Simulation summary

Q: What does hybrid DFT (HSE06) give for Na2GeO3 (space group P212121)?
A: The unit-cell volume (Z = 4) is 343.2 Å³.

Task: estimate the DFT (PBEsol) result for ZnHgS2 (space group P-4m2).
Answer: cell volume (4 atoms) 88.36 Å³

Task: estimate the DFT (r2SCAN) result for KNaSiF6 (space group Pna21).
Answer: cell volume (36 atoms) 488.9 Å³

Q: What does r²SCAN+D3(BJ) give for C14H24Pb2 (space group C2/m)?
A: The unit cell volume is 866.3 Å³ and the number of atoms in the cell is 80.

Task: estimate the DFT (r2SCAN) result for Fe3CoB2 (space group Fmm2).
Answer: cell volume (24 atoms) 215.7 Å³ and volume per atom 8.989 Å³

Q: What does DFT (PBE) give for KBaPO4 (space group I-4)?
A: The conventional cell volume (14 atoms) is 261.8 Å³ and the volume per atom is 18.70 Å³.

Task: estimate the optPBE-vdW result for CuAlS2 (space group P42/m).
Answer: unit-cell volume (Z = 2) 192.5 Å³ and volume per atom 24.06 Å³

Q: What does r²SCAN+D3(BJ)-ATM give for MgSiN2 (space group P3m1)?
A: The unit-cell volume (Z = 1) is 42.89 Å³.